Calculated properties

Mg(VO)2(PO4)2 [C2/m] by r²SCAN+U → cell volume V (Z = 2) 366.0 Å³, volume per atom 12.20 Å³
SrZnAs2 [I4/mmm] by r²SCAN → cell volume V (16 atoms) 365.4 Å³
InBSb2 [P3m1] by GGA-PBEsol → cell volume V 101.2 Å³, number of formula units Z 1
Hg2Nb2O7 [Fd-3m] by r²SCAN+rVV10 → cell volume V 1142 Å³, number of formula units Z 8
Mn3Co [Pmmn] by MEAM (force field) → cell volume V (8 atoms) 94.92 Å³
Zr25Pd3Ge12 [P63/mcm] by r²SCAN → cell volume V 1594 Å³, number of atoms in the cell 80, volume per atom 19.93 Å³
RbAu [Cmcm] by GGA-PBE → cell volume V 303.0 Å³, number of formula units Z 4
TiSiO4 [P21] by r²SCAN → cell volume V 405.7 Å³, number of atoms in the cell 24